Simulation summary

According to r²SCAN, Al_Si at the ScSi(010)/Si(001) interface (0.42×10¹⁴ per cm²) (remark: a nearly equal site gives another shift; the reference site may not be converged; an idealized interface; this method failed its lab check) has a segregation energy relative to bulk silicon of -0.68 eV and an E$_{seg}$ (relative to bulk ScSi) of -0.95 eV. At the r²SCAN level, As_Ge at the NiGe(010)/Ge(001) interface (0.78×10¹⁴ per cm²) (remark: the reference site may not be converged; an idealized interface; this method failed its lab check) shows a segregation energy relative to bulk germanium of -0.68 eV and an E$_{seg}$ (relative to bulk NiGe) of -0.24 eV. At the r²SCAN level, Er in place of Ti at the interface of C49-TiSi2(010) on Si0.5Ge0.5(001) (1.62×10¹⁴ per cm²) (remark: an idealized interface; this method failed its lab check) shows a segregation energy referenced to the C49-TiSi$_{2}$ interior (negative favours the interface) of -1.23 eV and an n-SBH shift relative to the undoped interface of -0.07 eV. According to r²SCAN, H interstitial at the interface between TiC(111) and 4H-SiC(0001) (3.05×10¹⁴ per cm²) (remark: a nearly equal site gives another shift; the reference site may not be converged; a lone dopant may differ; an idealized interface; this method failed its lab check on Si and Ge) has an energy change on moving the dopant from bulk 4H-SiC to the interface of -2.69 eV, an E$_{seg}$ (relative to bulk TiC) of -0.62 eV and a ΔE$_{part}$ (4H-SiC → TiC) of -2.07 eV. At the HSE06 level, arsenic substituted for germanium or silicon at the interface between SiO$_{2}$ and the Si$_{0.5}$Ge$_{0.5}$(001) substrate (1.62×10¹⁴ per cm²) (remark: an idealized interface; this method failed its lab check) shows an E$_{seg}$ (relative to bulk Si$_{0.5}$Ge$_{0.5}$) of -0.03 eV. At the r²SCAN level, Sb_Ge at the NiGe(212)/Ge(001) interface (0.78×10¹⁴ per cm²) (remark: the contact is strongly strained; the reference site may not be converged; an idealized interface; this method failed its lab check) shows a segregation energy relative to bulk germanium of -0.98 eV and an E$_{seg}$ (relative to bulk NiGe) of -0.57 eV. According to r²SCAN, Ga in place of Ge or Si at the interface of PtSi(110) on Si0.5Ge0.5(111) (1.25×10¹⁴ per cm²) (remark: an idealized interface; this method failed its lab check) has an E$_{seg}$ (relative to bulk Si$_{0.5}$Ge$_{0.5}$) of -0.75 eV, an E$_{seg}$ (relative to bulk PtSi) of 0.09 eV and an E(dopant in PtSi) − E(dopant in Si$_{0.5}$Ge$_{0.5}$) of -0.85 eV. At the r²SCAN level, Pt in place of Ni at the interface of NiSi(101) on Si(111) (1.95×10¹⁴ per cm²) (remark: an idealized interface; this method failed its lab check) shows an E$_{seg}$ (relative to bulk NiSi) of -0.28 eV and an n-SBH shift relative to the undoped interface of -0.04 eV.